Computed values

DFT (PBEsol) run on Ga2BiSbO8 (space group Cmmm) finished: frequency of the lowest Γ-point optical mode (negative values denote imaginary frequencies) = 94.25 1/cm
PET-OMat-S (machine-learned potential) run on Co4Pt (space group Immm) finished: frequency of the lowest Γ-point optical mode (negative values denote imaginary frequencies) = 94.35 1/cm
DFT (PBEsol) run on Ca2Ti2O5 (space group P4/mmm) finished: frequency of the lowest Γ-point optical mode (negative values denote imaginary frequencies) = -121.4 1/cm
r2SCAN meta-GGA run on CaTi2Ir2 (space group I4/mmm), at 7.5 GPa finished: frequency of the lowest Γ-point optical mode (negative values denote imaginary frequencies) = 113.8 1/cm
PET-OMAD-S (machine-learned potential) run on SrAuAs (space group P6_3/mmc), constrained to the SrAgAs lattice finished: frequency of the lowest Γ-point optical mode (negative values denote imaginary frequencies) = 52.88 1/cm
r2SCAN meta-GGA run on LaTlSSe (space group P-6m2) finished: frequency of the lowest Γ-point optical mode (negative values denote imaginary frequencies) = 31.72 1/cm, ⟨ε∞⟩ = 6.595, direction-averaged n(0) = 2.568, Δn (ne − no) = 0.045
r2SCAN meta-GGA run on Ca2CdZnSe2S2 (space group C2) finished: frequency of the lowest Γ-point optical mode (negative values denote imaginary frequencies) = 57.72 1/cm, ⟨ε∞⟩ = 4.684, direction-averaged n(0) = 2.164
DFT (PBEsol) run on Mo2AlSb3 (space group P-4m2) finished: frequency of the lowest Γ-point optical mode (negative values denote imaginary frequencies) = 103.0 1/cm
HSE06 hybrid DFT run on Co2N (space group Pnnm), sheared by +5.4% between the [001] and [100] axes finished: frequency of the lowest Γ-point optical mode (negative values denote imaginary frequencies) = 148.2 1/cm
DFT (PBEsol) run on Sr3CaZn2 (space group P4/mmm) finished: frequency of the lowest Γ-point optical mode (negative values denote imaginary frequencies) = 49.49 1/cm, basal-plane resistivity due to electron-phonon scattering at 300 K = 33.73 μΩ·cm, c-axis electron-phonon resistivity at 300 K = 53.88 μΩ·cm, λ = 0.247, electronic MFP λe (T = 300 K) = 7.159 nm
r2SCAN meta-GGA run on CsRbCa2Bi2 (space group P4mm) finished: frequency of the lowest Γ-point optical mode (negative values denote imaginary frequencies) = 42.07 1/cm, ⟨ε∞⟩ = 6.115, direction-averaged n(0) = 2.473
PET-OMat-S (machine-learned potential) run on TaTiWMo (space group P4mm) finished: frequency of the lowest Γ-point optical mode (negative values denote imaginary frequencies) = 107.0 1/cm
r2SCAN meta-GGA run on Rb2NaRhF6 (space group Fm-3m) finished: frequency of the lowest Γ-point optical mode (negative values denote imaginary frequencies) = 85.02 1/cm
SevenNet-0 (machine-learned potential) run on Ti5Si (space group R32) finished: frequency of the lowest Γ-point optical mode (negative values denote imaginary frequencies) = 63.04 1/cm
r2SCAN meta-GGA run on MgZnCd2Te4 (space group Cm), ε_biax = +3% in the (010) plane finished: frequency of the lowest Γ-point optical mode (negative values denote imaginary frequencies) = 34.07 1/cm
rVV10 run on PbBrI (space group R-3m), ε_biax = +2% in the (0001) plane finished: frequency of the lowest Γ-point optical mode (negative values denote imaginary frequencies) = 19.36 1/cm